compound  symmetry  functional  CIELAB lightness  CIELAB a*  CIELAB yellow-blue coordinate b*  chroma in the CIE L*a*b* colour space
Ba$_4$Pt$_2$Cl  R$\bar{3}$m  r2SCAN+rVV10  50  21  5  22
Mg$_5$Pd$_2$Ga$_5$  C2/m  r2SCAN meta-GGA  86  1  -1  1
Y8C4O3  C2/m  r2SCAN meta-GGA  63  1  8  8
TaV$_2$P  Cmcm  r2SCAN meta-GGA  78  0.00  2  2
YZrPt$_6$  P4/mmm  r2SCAN meta-GGA  81  2  -4  4
CaIrIn$_5$  P4/mmm  r2SCAN meta-GGA  83  -1  1  1
Ca$_2$Rh$_4$GeSb$_3$  P$\bar{4}$m2  r2SCAN meta-GGA  76  3  10  11
Cu2HgSnTe4  I-42m  r2SCAN+rVV10  65  1  -2  2
BaMg3Cu  Pm-3m  r2SCAN meta-GGA  79  3  -2  4
ZrNbPd  P4/nmm  r2SCAN meta-GGA  79  2  2  2
Sr$_4$CaTa$_3$O$_{12}$  Im$\bar{3}$m  r2SCAN meta-GGA  33  3  -8  9
ordered LaSb$_{0.5}$P$_{0.5}$  P4/mmm  r2SCAN+rVV10  64  2  -3  3
ScNi$_5$Al$_4$  P4/mmm  r2SCAN meta-GGA  69  3  -2  4
V$_3$GaN  Pm$\bar{3}$m  r2SCAN meta-GGA  76  0.00  -1  1
Mg$_6$Ga$_5$Sn  Immm  r2SCAN meta-GGA  88  3  -2  4
BaPd$_2$Ga  P6$_3$/mmc  r2SCAN meta-GGA  74  5  2  5
ScTi2SnN  P4/mmm  r2SCAN meta-GGA  75  1  6  6
La2Ag3ZnSn4  P-4m2  r2SCAN meta-GGA  79  1  -1  1
PdPtAuB  R3m  r2SCAN meta-GGA  77  3  5  6
AgZnGa  I4mm  r2SCAN meta-GGA  89  0.00  1  1
Sc$_5$Rh$_4$Al  P4/mmm  r2SCAN meta-GGA  73  3  8  9
Pd$_8$SiAs$_2$  C2/m  r2SCAN meta-GGA  79  1  6  6
ScRu$_6$As$_4$  P$\bar{6}$m2  r2SCAN meta-GGA  79  -2  4  4
CaPd$_6$Au$_6$  Immm  r2SCAN meta-GGA  79  1  4  4
La$_6$PdAu  I4/mmm  r2SCAN meta-GGA  87  1  4  4
W3CoB3  Cmcm  r2SCAN meta-GGA  80  -1  4  4
Li$_2$Ti$_2$RhIrGa$_2$  P$\bar{4}$m2  r2SCAN meta-GGA  79  -1  2  3
YNi$_3$Cu$_9$  C2/m  r2SCAN meta-GGA  82  0.00  2  2
Sc$_3$Ni$_2$Si$_4$  C2/m  r2SCAN meta-GGA  75  -1  4  4
La4PS3  I4/mmm  r2SCAN+rVV10  42  3  -18  18
Ba$_6$Ag$_5$Ga  Immm  r2SCAN meta-GGA  66  -2  -16  16
ZrTiCo  P4/nmm  r2SCAN meta-GGA  77  5  -2  6